CaHf2N3 (space group Immm) by r2SCAN meta-GGA -> elastic stiffness constant C11 233 GPa, elastic stiffness constant C12 73.5 GPa, elastic stiffness constant C13 67.6 GPa, elastic stiffness constant C22 395 GPa, elastic stiffness constant C23 147 GPa, elastic stiffness constant C33 304 GPa
Mo5TaV4 (space group P4/mmm, No. 123) by r2SCAN meta-GGA -> G-modulus 63.7 GPa, tensile modulus 175 GPa, Poisson's ratio 0.38, D_calc 9.71 g/cm^3, bulk modulus under hydrostatic loading 237 GPa, universal anisotropy 1.5